DFT results

MS1 run on orthorhombic Y₂AlSi (Amm2) finished: unit cell volume (Z = 2) = 188.9 Å³, volume per atom = 23.61 Å³
r2SCAN+rVV10 run on monoclinic Cd(NO₃)Cl (Pc) finished: unit-cell volume (Z = 2) = 189.8 Å³
DFT-r2SCAN run on trigonal Cd₂Hg₂SeTe₃ (P3m1) finished: cell volume V = 271.6 Å³, number of formula units Z = 1, volume per atom = 33.94 Å³
DFT-PBEsol run on trigonal BiGaSeO₆ (P312) finished: unit-cell volume = 108.3 Å³, number of formula units Z = 1
DFT-PBEsol run on tetragonal Sc₈InS₄ (I4/m) finished: cell volume = 520.0 Å³, number of atoms in the cell = 26, volume per atom = 20.00 Å³
DFT-r2SCAN run on tetragonal PbZr₃ (I4/mmm) finished: unit-cell volume (8 atoms) = 185.3 Å³
DFT-r2SCAN run on cubic CoRhAl (F-43m) finished: unit cell volume = 189.2 Å³, number of formula units Z = 4
DFT-r2SCAN run on orthorhombic PdPt₂CdGa₂ (Cmmm) finished: unit cell volume = 217.0 Å³, number of atoms in the cell = 12, volume per atom = 18.08 Å³
DFT-HSE06 run on orthorhombic W₃Zn₂CdGa₆ (Fmmm) finished: cell volume V (Z = 4) = 730.9 Å³
DFT-r2SCAN run on orthorhombic CrCoAs₂ (Pmn2₁) finished: conventional cell volume = 120.9 Å³, number of formula units Z = 2, volume per atom = 15.11 Å³
mBEEF run on tetragonal ZrTi₂N₃ (P4/nmm) finished: conventional cell volume (Z = 2) = 124.9 Å³
r2SCAN+rVV10 run on LaIrO4 (P21/c) finished: cell volume V = 312.7 Å³, number of formula units Z = 4, volume per atom = 13.03 Å³
DFT-r2SCAN run on orthorhombic K₂LiAlAs₂ (Ibam) finished: unit cell volume = 595.9 Å³, number of atoms in the cell = 24
DFT-PBEsol run on cubic Lu₂Si₂O₇ (lutetium pyrosilicate) (Fd-3m) finished: unit cell volume = 862.7 Å³, number of formula units Z = 8
DFT-HSE06 run on orthorhombic ScMn₂C₂ (Fddd) finished: unit cell volume = 415.5 Å³, number of formula units Z = 8, volume per atom = 10.39 Å³
DFT-HSE06 run on orthorhombic NbIrSi (Pnma) finished: cell volume V (Z = 4) = 175.5 Å³
DFT-PBEsol run on AlSH (P-6m2) finished: cell volume V = 32.81 Å³, number of formula units Z = 1, volume per atom = 10.94 Å³
DFT-r2SCAN run on tetragonal NbPd (P4/nmm) finished: conventional cell volume = 66.18 Å³, number of atoms in the cell = 4
PBEsol+D3(BJ) run on Se (Pm-3m) finished: cell volume V = 20.90 Å³, number of atoms in the cell = 1, volume per atom = 20.90 Å³
PET-OMat-S (machine-learned potential) run on trigonal MgGeN₂ (magnesium germanium nitride) (P3m1) finished: conventional cell volume (4 atoms) = 49.34 Å³, volume per atom = 12.34 Å³
DFT-PBEsol run on quartz (silica) (P3₂21) finished: unit cell volume = 116.1 Å³, number of atoms in the cell = 9
DFT-r2SCAN run on hexagonal Ti₂Cu₃Si (P6₃/mmc) finished: cell volume (Z = 2) = 159.1 Å³, volume per atom = 13.26 Å³
SevenNet-l3i5 (machine-learned potential) run on tetragonal UCu₂Si₂ (P4/nmm) finished: conventional cell volume = 153.9 Å³, number of formula units Z = 2, volume per atom = 15.39 Å³
MACE-MPA-0 (machine-learned potential) run on monoclinic RbIBr (C2/m) finished: unit cell volume = 592.5 Å³, number of formula units Z = 4